DFT results

Within r2SCAN meta-GGA, AlAuLi (P63/mmc, #194) is found to have a total DOS at the Fermi energy calculated with SOC of 0.27 per eV per atom.
Within mBEEF, NiWP (P-62m, #189) (under uniaxial strain of -2.4% in the [0001] direction) is found to have a DOS near EF (about ±0.2 eV) of 0.676 states/eV per atom.
Within r2SCAN+rVV10, In(101) on NbSi2(0001) (C40 structure) is found to have a W_sep of 1.92 J m-2, a metal–substrate work of adhesion Wa (not exceeding 2σ_metal) of 1.03 J m-2, an equilibrium wetting angle θeq of 0 degrees and an equilibrium interfacial distance d0 of 2.40 Å.
Within r2SCAN+rVV10, CdYb2Sb2 (Cmc21, #36) is found to have an average partial charge on ytterbium by Bader partitioning of 1.34 e, an average partial charge on cadmium by Bader partitioning of 0.06 e and an average partial charge on antimony by Bader partitioning of -1.37 e.
Ag vacancy in AgSnO(PO4) (C2/c) was studied in r2SCAN with HSE06 band edges (remark: further charges may be stable), where its number of unpaired electrons in the 0 charge state equals 1 and its number of unpaired electrons in the -1 charge state equals 0.00.
The (110) surface of CsGaTe2 (C2/c) (ending in GaTe2 over CsTe, from the bulk band edges) was studied in HSE06 hybrid DFT, where its E_vac − E_VBM equals 4.96 eV.
Ba8As3P2 (P2/m) was studied in r2SCAN+rVV10, where its 11 component of the elastic stiffness tensor in Voigt notation equals 31.4 GPa, its 12 component of the elastic stiffness tensor in Voigt notation equals 16.2 GPa, its 13 component of the elastic stiffness tensor in Voigt notation equals 16.4 GPa, its 22 component of the elastic stiffness tensor in Voigt notation equals 40.0 GPa, its 23 component of the elastic stiffness tensor in Voigt notation equals 18.7 GPa and its 33 component of the elastic stiffness tensor in Voigt notation equals 23.1 GPa.
Within r2SCAN meta-GGA, AuAgSr5 (P21/m, #11) is found to have an Ag 4d electron count per atom (filled states) of 9.9, an EF-referenced center of mass of the occupied Ag 4d partial DOS of -5.01 eV, an Au 5d electron count per atom (filled states) of 9.9 and an EF-referenced center of mass of the occupied Au 5d partial DOS of -4.80 eV.
VAgOF4 (P21/c, #14) was studied in r2SCAN + spin-orbit coupling (remark: The holes are so heavy that they may hop rather than move in bands, which the calculation assumes), where its intrinsic S at T = 900 K (DOS scattering model) equals 936 μV/K.
Within r2SCAN meta-GGA, Zn4AuPd5 (P4/mmm, #123) is found to have a density of electronic states at εF of 0.23 per eV per atom.
Na2LiInI4 (I4/mmm) was studied in r2SCAN meta-GGA, where its computed E_gap equals 1.89 eV.
Within r2SCAN meta-GGA, β-Al2Ca3N4 is found to have a non-SOC r2SCAN band gap of 2.95 eV.
Within r2SCAN meta-GGA, ZnMg2Y (Cmcm, #63) is found to have a PDOS(EF) of yttrium 4d orbitals per eV per atom of Y of 0.97 and a PDOS(EF) of zinc 3d orbitals per eV per atom of Zn of 0.005.
Zr3PdAl3Ge2 (P-62m) was studied in r2SCAN meta-GGA, where its plasma frequency equals 2.60 eV, its √⟨v_F²⟩ equals 2.92 ×10⁵ m/s, its resistivity–mean free path product (ρλ) equals 25.0 ×10⁻¹⁶ Ω m², its plasma frequency along the direction where it is lowest equals 2.14 eV, its ħω_p (max) equals 2.80 eV and its ρ0λ along the best axis equals 23.2 ×10⁻¹⁶ Ω m².
Within HSE06 hybrid DFT, NiCoScB2 (I-4m2, #119) is found to have a heat of formation of -0.50 eV per atom.
Within r2SCAN and r2SCAN+rVV10, NbOI3 (C2, #5) (remark: signs depend on the cell's orientation) is found to have an electronic contribution to the Pockels coefficient r22 of -3.61 pm/V, an electronic contribution to the Pockels coefficient r32 of -1.49 pm/V, an electronic contribution to the Pockels coefficient r12 of -1.49 pm/V, an electronic contribution to the Pockels coefficient r43 of -1.64 pm/V, an electronic contribution to the Pockels coefficient r61 of -1.63 pm/V and an electronic contribution to the Pockels coefficient r52 of 0.00 pm/V.
Zr3NiO (Cmcm) (+2% biaxial strain in the (001) plane) was studied in r2SCAN meta-GGA, where its lowest q = 0 optical phonon frequency ν_opt (minus sign if imaginary) equals 84.79 cm^-1.
Within r2SCAN+rVV10, stannite CdCu2GeTe4 (at 2 GPa) is found to have a cell volume per atom of 27.2 Å^3/atom.
The 193Ir Mössbauer effect in PtIrRh6 (P4/mmm, #123) was studied in r2SCAN meta-GGA, where its Ir isomer shift relative to Ir metal equals 0.75 mm/s.
Within r2SCAN meta-GGA, a neutral Ti-site vacancy (VTi) in Ti2GeSi3 (C2221, #20) (4a position, fractional coordinates 0.25, 0, 0, titanium-rich environment) is found to have an energy of formation with atoms fixed at their unrelaxed positions of 4.09 eV and a change in net magnetic moment of 0.0 μ_B.
RuY2La (Cmcm, #63) was studied in r2SCAN meta-GGA, where its Ru 4d electron count per atom (filled states) equals 7.5 and its EF-referenced center of mass of the occupied Ru 4d partial DOS equals -2.14 eV.
Within Stillinger-Weber (force field), HgZn2Se3 (Imm2) is found to have a bulk modulus K of 60 GPa.
Within DFT (PBEsol), the (100) Ni5Fe2 surface (C2/m, #12) (15.0 Å thick film) is found to have a computed E_gap of 0.00 eV.
I-42d AgAlSe2(110) on Fd-3m Si(111) was studied in r2SCAN+rVV10 with HSE06 band edges, where its barrier height for holes going from AgAlSe2 to Si equals -1.23 eV.
Fe4Sr2Ba2O11 (Cmmm, #65) was studied in r2SCAN+U, where its 44 component of the elastic stiffness tensor in Voigt notation equals 85.2 GPa, its 55 component of the elastic stiffness tensor in Voigt notation equals 114 GPa and its 66 component of the elastic stiffness tensor in Voigt notation equals 81.8 GPa.
Within PET-OMAD-S (machine-learned potential), Sn3S2Te (Immm) is found to have a heat of formation of -0.37 eV per atom.
Within r2SCAN meta-GGA, ZnAg2F8 (P21/c, #14) (temperature: 300 K) is found to have a median phonon MFP for thermal transport of 12 nm, a median group velocity vg of the heat carriers of 1.8 km/s and a median lifetime of heat-carrying phonons of 6.5 ps.
Within r2SCAN meta-GGA, ZnCuBa (P-6m2, #187) is found to have an unscreened intraband plasma energy of 4.84 eV, a minimum principal-axis bare plasma energy ħω_p,min of 4.07 eV, a lowest plasmon excitation energy of 7.36 eV, a quasi-static Q_LSPR (−ε1/ε2) at 633 nm of 1.1, a solar absorptance αs (opaque) of 33 % and a visible transmittance T_vis at a film thickness of 10 nm of 42 %.
Within r2SCAN meta-GGA, LaSbO (C2/m, #12) is found to have a PDOS(EF) of lanthanum 5d orbitals per eV per atom of La of 0.009, a PDOS(EF) of lanthanum 4f orbitals per eV per atom of La of 0.004, a PDOS(EF) of antimony 5s orbitals per eV per atom of Sb of 0.004, a PDOS(EF) of antimony 5p orbitals per eV per atom of Sb of 0.029 and a PDOS(EF) of oxygen 2p orbitals per eV per atom of O of 0.001.
Within r2SCAN+rVV10, ZnCd3Te4 (I-42m, #121) is found to have a mean Bader atomic volume of cadmium of 24.4 Å³, a mean Bader atomic volume of zinc of 17.1 Å³ and a mean Bader atomic volume of tellurium of 43.1 Å³.
VCo2Se4 (C2/m, #12) was studied in r2SCAN meta-GGA, where its 46 component of the elastic stiffness tensor in Voigt notation equals -1.5 GPa.
Within HSE06 with r2SCAN's spin-orbit shift, 1L-Mo0.75W0.25Te2/1L-PtSe2 is found to have a computed bandgap of PtSe2 of 1.741 eV and a computed bandgap of Mo0.75W0.25Te2 of 1.328 eV.